C₂₂H₃₂Cl₂Cu₂N₆O₁₀ (P1̄) was studied in r²SCAN+rVV10, where its EFG tensor eigenvalue Vzz for Cu equals 1.73 ×10²¹ V/m², its (Vxx − Vyy)/Vzz at the Cu site equals 0.54, its absolute value of eQV_zz/h at the copper nucleus equals 9.19 MHz, its Cu NQR frequency ν_NQR (highest line) equals 4.81 MHz, its EFG tensor eigenvalue Vzz for Cl equals 0.42 ×10²¹ V/m² and its (Vxx − Vyy)/Vzz at the Cl site equals 0.50.

La5Cu2Sn (I4/mcm) was studied in r²SCAN, where its Bader partial charge averaged over La sites equals 0.97 e, its Bader partial charge averaged over Cu sites equals -1.44 e and its Bader partial charge averaged over Sn sites equals -1.97 e.

Within r²SCAN, barium yttrium bismuth oxide (Ba₃YBi₂O₉) (P3̄m1) is found to have a nearest-neighbour Bi–O distance of 2.10 Å, a nearest-neighbour Y–O distance of 2.21 Å and a nearest-neighbour Ba–O distance of 3.05 Å.

The (Vac(O) + Vac(Ti)) complex in anatase TiO₂ (I4₁/amd) was studied in r²SCAN (remark: the host may rearrange around v_O–v_Ti(+1)), where its (+1/−2) CTL above the VBM equals 0.89 eV.

the Ta-Nb-Mo compound Ta₄NbMo₇ (I4/mmm) was studied in SevenNet-0 (machine-learned potential), where its Hill-averaged shear modulus GH equals 36.66 GPa, its E_VRH equals 104.4 GPa, its max. Γ phonon freq. (computed cell) equals 191.5 1/cm, its energy relative to the composition-weighted average of TaMo₂ and TaNb₂ in their P4/mmm forms equals -76.28 meV/atom, its VRH Poisson's ratio equals 0.424 and its speed of sound (longitudinal, polycrystalline) equals 4.749 km s⁻¹.

Within r²SCAN, copper gallium silicide (CuGa₂Si₂) (P3̄m1) is found to have a ΔHf of -0.03 eV/atom.

Within MACE-MPA-0 (machine-learned potential), ordered Zn₀.₅Cd₀.₅Ga₂O₄ (C2/m) ([001], [010] shear strain component = +1.2%) is found to have an energy difference ΔE with respect to the unstrained lattice of 0.240 meV/atom and a shear stress of 0.564 GPa.

Within PBEsol, potassium cesium phosphide (KCs₂P) (Fm3̄m) (remark: without LO-TO splitting) is found to have a maximum zone-center phonon frequency (no LO-TO splitting) of 121 1/cm.

Within r²SCAN with HSE06 band edges, Vac(Hf) in OII-HfO₂ (under the most favorable growth conditions for the defect) is found to have a defect formation energy at mid-gap of 2.50 eV.

titanium aluminum oxide (TiAlO₃) (R3̄) (biaxially strained by +0.5% in the (0001) plane) was studied in mBEEF, where its DOS within ~0.2 eV of EF equals 0.397 states/eV per atom, its spin polarization near the Fermi level equals 100 % and its maximum spin magnetic moment on a single atom equals 0.919 μ_B.

Within PBEsol+D3, Se(S)× (site 2 of 5) in ordered Cd₀.₂₅Zn₀.₇₅S₀.₆₂₅Se₀.₃₇₅ (P3m1) (vs. pure elements, 48 atoms/cell) (remark: doubtful: it includes the strain energy of another functional's geometry) is found to have a defect formation energy of 0.40 eV.

Within r²SCAN, the Ti-Rh-Ir compound Ti₂Rh₃Ir₃ (Pmmm) is found to have an interband ε2 at 3 eV of 36 and an interband ε2 at 5 eV of 7.5.

Within r²SCAN+rVV10 with HSE06 band edges, MgGeP₂(100)/Mg₂GeO₄(111) is found to have a ΔEv (MgGeP₂ relative to Mg₂GeO₄) of 3.74 eV and a ΔEc (MgGeP₂ relative to Mg₂GeO₄) of 0.573 eV.

Vac(P) in copper tin phosphide (Cu₄SnP₁₀) (R3m) (9b lattice site, (x, y, z) = (0.17, 0.83, 0.33), growth limit where this defect forms most easily) was studied in r²SCAN with HSE06 band edges, where its defect formation energy at mid-gap equals 1.64 eV.

scandium zirconium tantalum nitride (Sc₂ZrTaN₅) (Cm) was studied in r²SCAN, where its magnetic moment equals 0.00 μB/atom.

Rb2AgCuCl4 (Fddd) was studied in r²SCAN+rVV10 shifted to the HSE06 gap, where its absorption threshold for vertical transitions at α = 1 μm⁻¹ equals 3.94 eV, its computed E_onset − Eg equals 0.41 eV, its absorption threshold for vertical transitions at α = 10 μm⁻¹ equals 5.97 eV, its direct-transition absorption coefficient α(589 nm) equals 0.00 per μm and its ideal solar cell efficiency for a 0.5 μm thick absorber with direct absorption only equals 0.2 %.

Cl(F) (next to 1 Fe and 2 Mg) in magnesium iron fluoride (MgFeF₄) (C2/c) (1 in every 16 substituted) was studied in AM05, where its net magnetic moment of the simulation cell (spin only) equals 16 μ_B and its maximum spin magnetic moment on a single atom equals 3.350 μ_B.

Within r²SCAN, NpPS₄ (I4₁/acd) is found to have a root-mean-square displacement of Np along one axis at 0 K of 0.034 Å, a root-mean-square displacement of P along one axis at 0 K of 0.047 Å and a root-mean-square displacement of S along one axis at 0 K of 0.056 Å.

vanadium molybdenum boride (VMoB₂) (Amm2) was studied in r²SCAN, where its ΔHf equals -0.74 eV/atom.

Within r²SCAN, V8FeCoZn2 (I4/mmm) (remark: doubtful) is found to have a DOS within ~0.4 eV of EF of 0.927 states/eV per atom, a spin polarization near the Fermi level of 15.23 %, a Hill-averaged shear modulus GH of 68.39 GPa, an E_VRH of 179.1 GPa, a single-crystal elastic constant C11 of 256.0 GPa and a single-crystal elastic constant C12 of 105.9 GPa.

Within r²SCAN+DMFT at 600 K with U = 8.5 eV, J = 0.93 eV and a fixed double counting, paramagnetic, barium platinum arsenide (BaPt₂As₂) (P4/nmm) (u: 8.5, j: 0.93, double counting: fixed, bands: r2scan, kelvin: 600) is found to have a gap in the paramagnetic DMFT spectral function of 0.0 eV, a mass renormalisation factor within DMFT of 1.08, a DMFT Sommerfeld coefficient per mole of formula units of 6.9 mJ/(mol K²), a largest PM-state long-lived site magnetic moment along one axis calculated with DMFT of 0.05 μ_B and a maximum instantaneous local moment along a single axis (DMFT) of 0.92 μ_B.

BaSr2CaIn4 (R-3m) was studied in r²SCAN, where its absolute value of eQV_zz/h at the strontium nucleus equals 6.05 MHz, its Sr NQR frequency ν_NQR (highest line) equals 1.01 MHz, its EFG tensor eigenvalue Vzz for Ca equals -0.42 ×10²¹ V/m², its (Vxx − Vyy)/Vzz at the Ca site equals 0.00, its absolute value of eQV_zz/h at the calcium nucleus equals 0.417 MHz and its Ca NQR frequency ν_NQR (highest line) equals 0.089 MHz.

Within r²SCAN shifted to the HSE06 gap, La2MgS4 (I-42d) is found to have a static refractive index n(0) of 2.53, an ε∞ of 6.42, a n(589 nm) of 2.69, a static electronic birefringence of 0.027, a birefringence at a wavelength of 589 nm of 0.033 and a reciprocal dispersive power of 12.

chromium tin tantalum oxide (CrSnTaO₆) (P3̄1c) was studied in r²SCAN+U, where its volume scaling exponent of the magnetic moment equals 0.23 and its hydrostatic bulk modulus equals 192 GPa.

Ac2AsH2Br (P-3m1) was studied in r²SCAN, where its max. Γ phonon freq. (computed cell) equals 974.6 1/cm.

The (101) facet of Y-Au-In compound YAuIn₂ (I4/mmm) was studied in r²SCAN, where its work function equals 3.70 eV.

Within r²SCAN, the Nb-Cr-Ru compound Nb₄CrRu₃ (P4/mmm) is found to have a CIELAB lightness of 81, a CIE 1976 a* coordinate of 1, a yellowness (b*) of 1 and a C* of 2.

the Ti-Nb-Au compound Ti₄NbAu₃ (P4/mmm) was studied in r²SCAN, where its magnetic moment equals 0.00 μB/atom.

Within r²SCAN+rVV10, SnAs₂Se₄ (R3̄m) is found to have an energy above hull (E_hull) of 80 meV/atom, a crystal binding energy relative to isolated atoms of 3.09 eV/atom, a crystallographic density Dx of 5.79 g cm⁻³ and a formation energy with SOC of -0.171 eV/atom.

Within r²SCAN, cobalt nitride (Co₂N) (Pnnm) (remark: The state that began with all its spins parallel has moments of quite other sizes, and lies 28 meV per spin above this order in r2SCAN, which is far less than in the model. So its spins don't follow the model, and none of these values can be relied on) is found to have an asymptotic Curie temperature of -649 K.

Within r²SCAN, thallium manganese chromium sulfide (Tl₃Mn₂CrS₆) (C2/m) is found to have a plasma frequency ωp of 2.15 eV, a square root of the mean-square Fermi velocity of 3.27 ×10⁵ m/s, a ρ·λ of 36.9 ×10⁻¹⁶ Ω m², a lowest free-carrier plasma energy of 1.64 eV, a highest plasma frequency ωp in any direction of 2.72 eV and a ρλ along the most favorable axis of 24.8 ×10⁻¹⁶ Ω m².

dysprosium tin selenide (Dy₅SnSe₄) (I4/m) was studied in r²SCAN+rVV10, where its G-modulus equals 45 GPa and its E-modulus equals 114 GPa.